Calculated properties

LiAc6Si2S14 [P3]
functional: DFT-HSE06
largest absolute integrated magnetization in any S atomic sphere: 0.14 μ_B

melt-quenched amorphous Hf26.9Zr5.1Ba2O66
functional: r2SCAN+rVV10
remark: a learned potential made the glass; this method failed its lab check; its conductivities tend to be low
Allen–Feldman κ at 600 K: 0.956 W/(m K)